r2SCAN run on orthorhombic Fe1 S1 Te1 in Pmn21, No. 31, Fe-57 Mossbauer data finished: isomer shift at Fe nuclei relative to bcc Fe = 0.41 mm/s, Mössbauer quadrupole splitting of iron = -0.48 mm/s, main component Vzz of the EFG tensor at Fe = -2.60 ×10²¹ V/m², EFG asymmetry parameter η at the Fe site = 0.84